First-principles data

monoclinic YSbSe₄ (C2/m, No. 12); PET-MAD, harmonic, on a structure that the potential relaxed and DFT didn't; ratio of the lowest phonon gap's upper edge to its lower (1 if there is no gap) by a learned potential: 1.19; zero-point energy by a learned potential: 23.2 meV per atom; vibrational entropy at 298 K by a learned potential: 252.0 J/(mol K)
orthorhombic La₂Ti₃MnB₄ (C222, No. 21); PBEsol+DMFT; electronic heat capacity coefficient γ: 30.32 mJ/(mol K²)
Sr2NiCuAs2 (P-6m2); PBEsol+DMFT; electronic heat capacity coefficient γ: 8.364 mJ/(mol K²)
monoclinic RuBiSe (P2₁/c, No. 14); DFT-r2SCAN; lowest optical phonon at the zone centre (negative if imaginary): 72.25 cm⁻¹; mean linear thermal expansion coefficient at 300 K: 7.853 10⁻⁶/K; mean Grüneisen parameter at 300 K: 1.504; heat capacity at constant pressure at 300 K: 71.34 J/(mol K); entropy at 298.15 K: 100.29 J/(mol K)
orthorhombic Zr₁₁Fe₄Zn₉ (Cmmm, No. 65); DFT-r2SCAN; energy above hull: 62 meV/atom; cohesive energy: 4.17 eV/atom; states at Fermi level: 0.50 per eV per atom; unenhanced Sommerfeld coefficient: 28.1 mJ/(mol K²); density: 7.13 g/cm³
hexagonal TaNi₃Ge₂ (P6₃/mmc, No. 194); PBEsol+DMFT; electronic heat capacity coefficient γ: 9.096 mJ/(mol K²)
cubic Mg₂Co (Fm-3m, No. 225); PBEsol+DMFT at 600 K with a fixed double counting; magnetic ions' share of the states at the poorer edge of the gap by DMFT, taken as 0 if there is no gap or a wide band sets it: 0.00 %; electronic heat capacity coefficient by DMFT: 24.6 mJ/(mol K²)
orthorhombic Ca₂Co₂Ga (Immm, No. 71); DFT-r2SCAN; energy above hull: 172 meV/atom; cohesive energy: 3.36 eV/atom; states at Fermi level: 0.49 per eV per atom; unenhanced Sommerfeld coefficient: 5.80 mJ/(mol K²); density: 4.55 g/cm³